{"compound": "Mo2AlC MAX phase", "method": "r2SCAN", "Im ε_inter at ħω = 3 eV": 19, "Im ε_inter at ħω = 5 eV": 9.5}
{"compound": "MgPd6Pt", "space_group": "P4/mmm, No. 123", "method": "r2SCAN", "Im ε_inter at ħω = 0.5 eV": 95, "Im ε_inter at ħω = 0.75 eV": 65, "Im ε_inter at ħω = 1 eV": 48, "Im ε_inter at ħω = 1.25 eV": 36, "Im ε_inter at ħω = 1.5 eV": 29, "Im ε_inter at ħω = 2 eV": 18}
{"compound": "Ta4MnFe3", "space_group": "P4/mmm, No. 123", "method": "r2SCAN", "Im ε_inter at ħω = 3 eV": 23, "Im ε_inter at ħω = 5 eV": 15}
{"compound": "EuAuSb", "space_group": "P63/mmc", "method": "r2SCAN+rVV10", "Im ε_inter at ħω = 3 eV": 11, "Im ε_inter at ħω = 5 eV": 8.1}
{"compound": "Ca3CuAl3", "space_group": "C2/m, No. 12", "method": "r2SCAN", "Im ε_inter at ħω = 3 eV": 5.6, "Im ε_inter at ħω = 5 eV": 4.5}
{"compound": "RhIr", "space_group": "P4/mmm, No. 123", "method": "r2SCAN", "Im ε_inter at ħω = 0.5 eV": 125, "Im ε_inter at ħω = 0.75 eV": 69, "Im ε_inter at ħω = 1 eV": 51, "Im ε_inter at ħω = 1.25 eV": 45, "Im ε_inter at ħω = 1.5 eV": 44, "Im ε_inter at ħω = 2 eV": 37}
{"compound": "Y3Mg3PtCuZn", "space_group": "P-6, No. 174", "method": "r2SCAN", "Im ε_inter at ħω = 0.5 eV": 83, "Im ε_inter at ħω = 0.75 eV": 50, "Im ε_inter at ħω = 1 eV": 29, "Im ε_inter at ħω = 1.25 eV": 24, "Im ε_inter at ħω = 1.5 eV": 25, "Im ε_inter at ħω = 2 eV": 16}
{"compound": "Sn3Bi2", "space_group": "Immm, No. 71", "method": "r2SCAN+rVV10", "Im ε_inter at ħω = 3 eV": 11, "Im ε_inter at ħω = 5 eV": 2.8}